DFT results

TlTcBr6 (No. 12) was studied in r2SCAN+rVV10, where its hole effective mass at 3° from [101] equals 0.21 m_0, its hole effective mass at 2° from [10−1] equals 0.83 m_0 and its m_h* (∥ b) equals 12 m_0.

Within r2SCAN+rVV10, Rb3Tl2AgCl6 (No. 12) is found to have an effective hole mass along a direction 8° from the a axis of 19 m_0, an effective mass of holes at 8° to the ab-plane normal of 28 m_0 and a m_h* (∥ b) of 41 m_0.